Crystal & Space group & Theory & Result \\
\hline
ScMn2B4 & Immm & DFT (r2SCAN) & ħω_p (intraband, unscreened) 3.04 eV; lowest principal unscreened plasma frequency 1.72 eV; lowest plasmon energy 22.07 eV; total solar absorptance of an opaque surface 46 %; visible transmittance T$_{vis}$ at a film thickness of 10 nm 24 %; width of the hyperbolic frequency range 0.00 eV \\
CoFe$_2$Rh & P4/mmm & DFT (r2SCAN) & Im ε$_{inter}$ at ħω = 3 eV 24; Im ε$_{inter}$ at ħω = 5 eV 5.8 \\
Bi$_2$MgO$_6$Sn & R3 & DFT (r2SCAN) & volume 13.3 Å3/atom \\
NbPd$_{14}$Sc & P4/mmm & DFT (r2SCAN) & Im ε$_{inter}$ at ħω = 3 eV 16; Im ε$_{inter}$ at ħω = 5 eV 6.2 \\
CsO$_6$SbW & Ima2 & hybrid DFT (HSE06) & calculated min. direct gap 4.62 eV; calculated band gap including spin-orbit coupling 4.35 eV; calculated minimum vertical band gap in the presence of SOC 4.49 eV \\
anti-Ruddlesden-Popper Ba$_4$OSb$_2$ & - & r²SCAN+rVV10 & band gap pressure coefficient -43.9 meV/GPa; calculated band gap volume deformation potential 1.74 eV; calculated V(∂E$_g$^dir/∂V) 1.74 eV; bulk modulus 39.6 GPa \\
Ca2Pt3CuSn4 & P-4m2 & DFT (r2SCAN) & plasma energy 4.80 eV; Fermi velocity v$_F$ (rms) 6.86 ×10⁵ m/s; resistivity–mean free path product (ρλ) 15.1 ×10⁻¹⁶ Ω m²; minimum plasma frequency 3.22 eV; largest principal plasma frequency 5.42 eV; resistivity scaling figure of merit ρλ for the best axis 11.8 ×10⁻¹⁶ Ω m² \\
HgSe$_6$Zn$_5$ & C222 & Stillinger-Weber (force field) & lowest ω$_{opt}$(Γ) (< 0 if imaginary) 69.33 1/cm \\
Al$_2$Pd$_3$Zn$_2$ & R-3m & DFT (PBEsol) & N(E) within ~0.2 eV of E$_F$ 0.256 states/eV per atom \\
β-Mg2P2O7 & C2/m & an optimally tuned hybrid (PBE-based) & calculated difference between the minimum direct gap and the fundamental gap with the optimally tuned hybrid functional 0.26 eV; tuned short-range Hartree–Fock exchange fraction 36.8 %; mean-square spread of the Wannier orbital chosen for optimal tuning 0.96 Å² \\
CCdN$_2$ & R-3m & N12 & lowest ω$_{opt}$(Γ) (< 0 if imaginary) 182.2 1/cm \\
C6H22N4O16P4Zn4 & P-1 & r²SCAN+rVV10 shifted to the HSE06 gap & index of refraction at 30° to the b-axis for a wavelength of 589 nm 1.63; principal refractive index at 589 nm (40° from a) 1.64; RI at 589 nm (45° from the c axis) 1.65 \\
Ge$_{13}$IrPSi$_{17}$ & Pm & DFT (r2SCAN) & electronic DOS at the Fermi energy 0.080 per eV per atom \\
AsRhZr (210) surface & Pnma & RPBE & N adsorption energy (RPBE) 0.29 eV \\
Ir & - & DFT (r2SCAN) & N_5d(E$_F$) of Ir in states/(eV·Ir atom) 0.83 \\
F$_8$HfSn$_2$ & C2/m & r²SCAN+rVV10 & band gap pressure coefficient -80.7 meV/GPa; calculated band gap volume deformation potential 1.60 eV; bulk modulus 19.9 GPa \\